compound & space group & method & result \\
\hline
Fe6Co & R-3 & DFT-r2SCAN & site moments (Fe) 2.79 μB; site moments (Co) 1.99 μB \\
CrAmOS$_2$ & C2/m & DFT-r2SCAN & site moments (Am) 5.43 μB; site moments (O) -0.03 μB \\
Ni$_2$Rh$_4$IrPt$_2$ & C2/m & DFT-r2SCAN & site moments (Ni) 0.96 μB; site moments (Ir) 0.31 μB; site moments (Pt) 0.20 μB \\
CaPu3Br8 & R-3m & r²SCAN+rVV10 & site moments (Pu) 5.48 μB \\